First-principles data

EuHg5 (Cmmm)
functional: r2SCAN
PDOS(EF) of europium 5d orbitals per eV per atom of Eu: 0.94
PDOS(EF) of europium 4f orbitals per eV per atom of Eu: 0.29
PDOS(EF) of mercury 5d orbitals per eV per atom of Hg: 0.010

Hf4N5 (I4/m)
functional: r2SCAN
hyperbolic bandwidth: 0.00 eV
avg. Im ε_inter for λ from 800 to 2500 nm: 7.3

LaRh2As2 (C2/m)
functional: r2SCAN
B0: 99 GPa

chromium(111) (Im-3m)/SrZn2As2(0001) (P-3m1) interface
functional: r2SCAN+rVV10 with HSE06 band edges
remark: this method failed a lab check: a barrier's change between two metals on one substrate
electron barrier height: 0.36 eV
hole barrier height: 0.73 eV

In2AlMoO6 (R3)
functional: HSE06
highest Mo on-site moment magnitude within atom-centered spheres: 1.73 μ_B

C3H9Cl3GaOP (Cc)
functional: r2SCAN+rVV10
electron m* at 14° relative to the a axis: 0.73 m0
electron effective mass in a direction tilted 14 degrees from the perpendicular to the ab plane: 0.80 m0
electron m* (∥ b): 0.81 m0

Pb3SnCd2Te6 (P-3m1), P-3m1 order with 17% unlike pairs
functional: MACE-MPA-0 (machine-learned potential)
formation energy: -0.4 eV per atom

NaInSe2 (R-3m)
functional: r2SCAN
formation energy: -1.0 eV per atom

CuIr3O8 (Immm)
functional: r2SCAN
formation energy: -0.9 eV per atom

Sr2MgPtO6 (R-3)
functional: r2SCAN
root-mean-square displacement of strontium along the c axis at 298 K: 0.091 angstrom
r.m.s. amplitude of thermal vibration of Sr transverse to the c-axis at T = 298 K: 0.091 angstrom
root-mean-square displacement of magnesium along the c axis at 298 K: 0.069 angstrom
r.m.s. amplitude of thermal vibration of Mg transverse to the c-axis at T = 298 K: 0.072 angstrom
root-mean-square displacement of platinum along the c axis at 298 K: 0.055 angstrom
r.m.s. amplitude of thermal vibration of Pt transverse to the c-axis at T = 298 K: 0.057 angstrom

CaInCrSe4 (Imma)
functional: HSE06
calculated band-gap energy: 1.8 eV

Ba3ZrSn2O9 (P-3m1)
functional: r2SCAN
B0: 161 GPa

Cs3NaCd2F9 (P-3m1)
functional: r2SCAN
net magnetization: 0.1 μB/atom

FeAl2I8 (C2/m)
functional: r2SCAN+U+rVV10
EFG tensor eigenvalue Vzz for Fe: 20.6 ×10²¹ V/m²
EFG asymmetry (Fe): 0.22
EFG tensor eigenvalue Vzz for Al: -1.05 ×10²¹ V/m²
EFG asymmetry (Al): 0.49
absolute value of the nuclear quadrupole coupling constant of aluminum: 3.72 MHz
highest pure quadrupole resonance frequency of aluminum: 1.07 MHz

Mn(N2H5)2(SO4)2 (P-1)
functional: r2SCAN+U+rVV10 shifted to the HSE06 gap
long-wavelength refractive index: 1.61
optical dielectric constant: 2.59
RI at 589 nm: 1.62
long-wavelength birefringence: 0.019
birefringence at 589 nm: 0.020
νd: 76

CrSn3P4 (P3)
functional: r2SCAN+rVV10
density: 4.95 g/cm3
energy above the convex hull of competing phases: 186 meV atom⁻¹
cohesive energy per atom: 3.56 eV per atom
total DOS at the Fermi energy: 0.11 per eV per atom

C3H9AlCl2OSi (P2_1/c)
functional: r2SCAN+rVV10
electron effective mass mn* (density of states): 0.55 m0
effective density of states in the conduction band at 300 K: 1e+19 cm^-3
spacing of the two lowest CBs: 0.52 eV
hole effective mass mh*: 8.6 m0
valence band DOS mass: 8.2 m0
effective DOS Nv (T = 300 K): 5.9e+20 cm^-3

SrAu2Bi3 (C2/m)
functional: r2SCAN+rVV10
total DOS at the Fermi energy calculated with SOC: 0.50 per eV per atom

Sr3Ge2O7 (I4/mmm)
functional: r2SCAN
number of electrons in occupied 4s states per Ge atom: 0.6
band center ε_4s − E_VBM of occupied Ge states: -7.97 eV
number of electrons in occupied 4p states per Ge atom: 0.9
band center ε_4p − E_VBM of occupied Ge states: -4.82 eV
number of electrons in occupied 2p states per O atom: 5.2
band center ε_2p − E_VBM of occupied O states: -2.08 eV

TiMnTe4 (P-3m1), +0.75% shear, axes [11-20] and [0001]
functional: rVV10
wavenumber of the lowest-lying optical phonon at the Brillouin zone centre (negative if imaginary): 23.87 cm^-1

Zn2(OH)3Cl (Pnma)
functional: r2SCAN
average Bader volume per Zn atom: 9.6 Å3
average Bader volume per O atom: 14.6 Å3
average Bader volume per H atom: 2.5 Å3
average Bader volume per Cl atom: 28.2 Å3

FeTa2F12 (P-1)
functional: HSE06
optical dielectric constant: 2.25
index of refraction: 1.50
birefringence Δn: 0.008
reflectance R (hν < Eg): 0.040
electronic polarisability: 14.1 Å³ per formula unit

Sr2ScRuO6 (C2/m)
functional: r2SCAN
mean atomic volume: 13 A^3/atom

ZnFeSnO4 (Imma), (1 0 1) surface plane, terminated by half a plane of Fe over Zn
functional: r2SCAN
surface energy σ: 1.1 J/m^2